DFT results

GGA-PBEsol run on K2HgSiS3Se (Cm) finished: wavenumber of the lowest-lying optical phonon at the Brillouin zone centre (negative if imaginary) = 43.91 1/cm, mean high-frequency relative permittivity = 5.356, static refractive index n(0) averaged over directions = 2.314
the study of doping limits (r²SCAN+rVV10, against HSE06's band edges) run on ZnGaSbTe (R3m) finished: n-type dopability limit below the conduction-band minimum (CBM) = 0.34 eV